Computed values

PBEsol run on CaAuLiGe2 [I-4m2] finished: E_f = -0.6 eV per atom
HSE06 run on L12 TaRh3 [Pm-3m], V substituting for Rh, 1 in 24 finished: average DOS within approximately ±0.4 eV of the Fermi level = 0.365 states/eV per atom, spin polarisation near the Fermi level = 3.53 %, total magnetic moment per cell = 0.901 μB, maximum atom-resolved spin moment = 1.494 μB
r2SCAN run on FeGa2Sc [Pnma] finished: dNN(Fe–Ga) = 2.48 angstrom, first-neighbor distance r(Ga–Ga) = 2.55 angstrom, dNN(Sc–Ga) = 2.82 angstrom
r2SCAN+rVV10 run on C6H6CuIN2O [P21/c] finished: Bader volume averaged over Cu sites = 14.1 Å3, Bader volume averaged over C sites = 10.1 Å3, Bader volume averaged over O sites = 16.4 Å3, Bader volume averaged over N sites = 13.7 Å3, Bader volume averaged over H sites = 5.3 Å3, Bader volume averaged over I sites = 41.7 Å3
r2SCAN + spin-orbit coupling run on AlCo3 [Cmcm] finished: Al orbital moment for magnetization along the c axis = -0.002 μB, orbital moment μL of Al for spins parallel to the a axis = -0.001 μB
the study of adsorption in HSE06+D4 (starting from r2SCAN's structures) run on (0 0 1) CIn2Ti4 surface [I4_1/amd] finished: E_ads(H) from HSE06+D4 = -0.13 eV
PBEsol run on (1 1 0) Au5Cu3 surface [P4/mmm], 8.0 Å film (remark: doubtful) finished: average DOS within approximately ±0.2 eV of the Fermi level = 0.338 states/eV per atom
r2SCAN run on Mg8PdZn2 [C2/m] finished: 400–700 nm absorption cross section per volume of a sphere in water in the small-particle limit = 9.0 μm²/μm³, 700–1350 nm absorption cross section per volume of a sphere in water in the small-particle limit = 2.7 μm²/μm³